First-principles data

The 119Sn Mössbauer spectrum of monoclinic iridium tin germanide (Ir<sub>4</sub>Sn<sub>3</sub>Ge) [Pm] was studied in r2SCAN, where its mean isomer shift δ with respect to CaSnO<sub>3</sub> or SnO<sub>2</sub> equals 1.56 mm/s.
The 119Sn Mössbauer spectrum of tetragonal Ca-Pd-Sn compound CaPd<sub>12</sub>Sn<sub>3</sub> [P4/mmm] was studied in r2SCAN, where its mean isomer shift δ with respect to CaSnO<sub>3</sub> or SnO<sub>2</sub> equals 1.73 mm/s.
Within r2SCAN, the 119Sn Mössbauer spectrum of tetragonal BaSn<sub>2</sub>BrF<sub>5</sub> [P4/nmm] is found to have a mean isomer shift δ with respect to CaSnO<sub>3</sub> or SnO<sub>2</sub> of 4.05 mm/s.
The 119Sn Mössbauer spectrum of IrZnSn4 [C2/m] was studied in r2SCAN, where its mean isomer shift δ with respect to CaSnO<sub>3</sub> or SnO<sub>2</sub> equals 2.33 mm/s.
Within r2SCAN, the 119Sn Mössbauer spectrum of Li4Co3Sn3Sb2O16 [Cm] is found to have a mean isomer shift δ with respect to CaSnO<sub>3</sub> or SnO<sub>2</sub> of 0.29 mm/s.
The 119Sn Mössbauer spectrum of MgInSn2Se5 [Cmc21] was studied in r2SCAN+rVV10, where its mean isomer shift δ with respect to CaSnO<sub>3</sub> or SnO<sub>2</sub> equals 3.11 mm/s.
Within r2SCAN, the 119Sn Mössbauer spectrum of tetragonal Sc-Sn-Bi compound Sc<sub>2</sub>Sn<sub>3</sub>Bi [I4<sub>1</sub>/amd] is found to have a mean isomer shift δ with respect to CaSnO<sub>3</sub> or SnO<sub>2</sub> of 2.23 mm/s.
The 119Sn Mössbauer spectrum of monoclinic barium tin sulfide (BaSn<sub>2</sub>S<sub>3</sub>) [P2<sub>1</sub>/m] was studied in r2SCAN+rVV10, where its mean isomer shift δ with respect to CaSnO<sub>3</sub> or SnO<sub>2</sub> equals 3.07 mm/s.
The 119Sn Mössbauer spectrum of monoclinic Sn<sub>4</sub>Te<sub>2</sub>SeS [P2/m] was studied in r2SCAN+rVV10, where its mean isomer shift δ with respect to CaSnO<sub>3</sub> or SnO<sub>2</sub> equals 3.60 mm/s.
Within r2SCAN, the 119Sn Mössbauer spectrum of orthorhombic niobium tin telluride (Nb<sub>12</sub>Sn<sub>3</sub>Te) [Pmmm] is found to have a mean isomer shift δ with respect to CaSnO<sub>3</sub> or SnO<sub>2</sub> of 1.39 mm/s.
The 119Sn Mössbauer spectrum of monoclinic CoSn<sub>3</sub>(PO<sub>4</sub>)<sub>4</sub> [Pm] was studied in r2SCAN, where its mean isomer shift δ with respect to CaSnO<sub>3</sub> or SnO<sub>2</sub> equals 1.51 mm/s.